First-principles data

Task: estimate the PBEsol+DMFT result for FeNi2S4 (C2/m).
Answer: Sommerfeld coefficient γ 17.108 mJ/(mol K²)

Task: estimate the r²SCAN result for Cu3CdTi4O12 (Im-3).
Answer: vibrational entropy at 50 K 24 J/(mol K), vibrational entropy at 100 K 92 J/(mol K), vibrational entropy at 200 K 250 J/(mol K), vibrational entropy at 298 K 390 J/(mol K), vibrational entropy at 600 K 692 J/(mol K) and vibrational entropy at 1000 K 936 J/(mol K)

Task: estimate the r²SCAN result for V2Ru (P-3m1).
Answer: E above hull 8 meV per atom, atomization energy per atom 5.58 eV/atom, D(E_F) 0.47 per eV per atom, Sommerfeld parameter γ from the bare DOS at E_F 3.33 mJ/(mol K²) and mass density 8.52 g cm⁻³

Task: estimate the PBEsol+DMFT result for TaV2C2 (R-3m).
Answer: Sommerfeld coefficient γ 7.565 mJ/(mol K²)

Task: estimate the r²SCAN+U result for BiCu2F8 (I222).
Answer: D(E_F) 0.11 per eV per atom, Sommerfeld parameter γ from the bare DOS at E_F 3.0 mJ/(mol K²), mass density 5.63 g cm⁻³ and formation energy with SOC -1.925 eV/atom

Task: estimate the r²SCAN result for Ni6Cu5Si (Cmmm).
Answer: E above hull 57 meV per atom, atomization energy per atom 4.43 eV/atom, D(E_F) 0.29 per eV per atom, Sommerfeld parameter γ from the bare DOS at E_F 8.3 mJ/(mol K²) and mass density 8.92 g cm⁻³

Q: What does r²SCAN give for ZrCo2Pd (P4/mmm)?
A: The E above hull is 165 meV per atom, the atomization energy per atom is 5.07 eV/atom, the D(E_F) is 0.52 per eV per atom, the Sommerfeld parameter γ from the bare DOS at E_F is 4.92 mJ/(mol K²) and the mass density is 9.22 g cm⁻³.

Q: What does r²SCAN give for TiCoPdSn (F-43m)?
A: The E above hull is 97 meV per atom, the atomization energy per atom is 4.60 eV/atom, the D(E_F) is 0.49 per eV per atom, the Sommerfeld parameter γ from the bare DOS at E_F is 4.64 mJ/(mol K²), the mass density is 8.88 g cm⁻³ and the formation energy with SOC is -0.403 eV/atom.